- RbNpCl₂F₆ (No. 71): r2SCAN+rVV10 electron density of states mass 26 m_e, effective density of conduction states at 300 K 3.3e+21 per cm³, distance to the next conduction band of its spin 0.23 eV, distance to the conduction bottom of the other spin 0.59 eV, hole density of states mass 25 m_e, effective density of valence states at 300 K 3.1e+21 per cm³
- Mg2ZnNiO4 (P2/m): r2SCAN+U electron density of states mass 0.33 m_e, effective density of conduction states at 300 K 4.7e+18 per cm³, distance to the next conduction band of its spin 0.23 eV, hole mass 2.0 m_e, hole density of states mass 2.8 m_e, effective density of valence states at 300 K 1.2e+20 per cm³
- ThHTeBr (R3m): r2SCAN+rVV10 electron density of states mass 5.5 m_e, effective density of conduction states at 300 K 3.2e+20 per cm³, distance to the next conduction band 0.36 eV, hole mass 1.1 m_e, hole density of states mass 4.3 m_e, effective density of valence states at 300 K 2.2e+20 per cm³
- Ag₄ICl₃ (No. 121): r2SCAN+rVV10 electron density of states mass 0.28 m_e, effective density of conduction states at 300 K 3.7e+18 per cm³, distance to the next conduction band 2.96 eV, hole mass 1.4 m_e, hole density of states mass 2.9 m_e, effective density of valence states at 300 K 1.2e+20 per cm³
- K2NaScBi2 (Ibam): r2SCAN+rVV10 electron density of states mass 2.3 m_e, effective density of conduction states at 300 K 8.6e+19 per cm³, distance to the next conduction band 0.01 eV, hole mass 1.1 m_e, hole density of states mass 2.1 m_e, effective density of valence states at 300 K 7.7e+19 per cm³
- AuGe₁₂Si₁₆P₃ (No. 1): r2SCAN meta-GGA electron density of states mass 0.47 m_e, effective density of conduction states at 300 K 8.1e+18 per cm³, distance to the next conduction band 0.24 eV, hole mass 0.47 m_e, hole density of states mass 0.60 m_e, effective density of valence states at 300 K 1.2e+19 per cm³
- CsAcMnS₄ (No. 11): r2SCAN+rVV10 electron density of states mass 11 m_e, effective density of conduction states at 300 K 8.9e+20 per cm³, distance to the next conduction band of its spin 0.00 eV, hole mass 12 m_e, hole density of states mass 9.0 m_e, effective density of valence states at 300 K 6.8e+20 per cm³
- RbLuZnTe₂S (No. 63): r2SCAN+rVV10 electron density of states mass 0.50 m_e, effective density of conduction states at 300 K 8.9e+18 per cm³, distance to the next conduction band 0.51 eV, hole mass 0.43 m_e, hole density of states mass 1.3 m_e, effective density of valence states at 300 K 3.8e+19 per cm³
- LaMg₂H₇ (No. 92): r2SCAN meta-GGA electron density of states mass 4.5 m_e, effective density of conduction states at 300 K 2.4e+20 per cm³, distance to the next conduction band 0.00 eV, hole mass 1.3 m_e, hole density of states mass 2.3 m_e, effective density of valence states at 300 K 8.7e+19 per cm³
- CsRbNaBP₂ (No. 12): r2SCAN+rVV10 electron density of states mass 1.1 m_e, effective density of conduction states at 300 K 2.8e+19 per cm³, distance to the next conduction band 0.31 eV, hole mass 2.6 m_e, hole density of states mass 3.0 m_e, effective density of valence states at 300 K 1.3e+20 per cm³
- K₂BiAuCl₆ (No. 1): r2SCAN+rVV10 electron density of states mass 2.3 m_e, effective density of conduction states at 300 K 9e+19 per cm³, distance to the next conduction band 0.49 eV, hole mass 2.4 m_e, hole density of states mass 5.4 m_e, effective density of valence states at 300 K 3.1e+20 per cm³
- FrRhF₆ (No. 148): r2SCAN meta-GGA electron density of states mass 44 m_e, effective density of conduction states at 300 K 7.4e+21 per cm³, distance to the next conduction band of its spin 0.00 eV, hole density of states mass 32 m_e, effective density of valence states at 300 K 4.5e+21 per cm³, distance to the next valence band of its spin 0.57 eV
- Ba₃Hf₂O₅S₂ (No. 139): r2SCAN meta-GGA electron density of states mass 2.2 m_e, effective density of conduction states at 300 K 8.4e+19 per cm³, distance to the next conduction band 0.00 eV, hole mass 1.0 m_e, hole density of states mass 5.3 m_e, effective density of valence states at 300 K 3e+20 per cm³
- Ca5MgS6 (C2/m): r2SCAN meta-GGA electron density of states mass 1.1 m_e, effective density of conduction states at 300 K 2.8e+19 per cm³, distance to the next conduction band 0.63 eV, hole mass 0.97 m_e, hole density of states mass 1.7 m_e, effective density of valence states at 300 K 5.3e+19 per cm³
- InGa₂N₃ (No. 36): r2SCAN meta-GGA electron density of states mass 0.14 m_e, effective density of conduction states at 300 K 1.3e+18 per cm³, distance to the next conduction band 2.58 eV, hole mass 1.5 m_e, hole density of states mass 2.3 m_e, effective density of valence states at 300 K 8.9e+19 per cm³
- lithium tetrafluoroaluminate (LiAlF₄) (No. 15): r2SCAN meta-GGA electron density of states mass 0.66 m_e, effective density of conduction states at 300 K 1.4e+19 per cm³, distance to the next conduction band 3.75 eV, hole mass 6.1 m_e, hole density of states mass 8.1 m_e, effective density of valence states at 300 K 5.7e+20 per cm³